Q: What does the study of a defect (r²SCAN, along one configuration coordinate) give for As on Se's site in Be4TeSe3 (I-42m)?
A: The width of the acceptor-related luminescence band at room temperature is 0.40 eV and the Huang-Rhys factor of the defect is 7.9.

Task: estimate the the study of a defect (r²SCAN+rVV10, along one configuration coordinate) result for a substitutional S impurity at the Cl site (SCl) in vacancy-ordered double perovskite cesium hexachlorohafnate.
Answer: width of the acceptor-related luminescence band at room temperature 0.59 eV and Huang-Rhys factor of the defect 46.9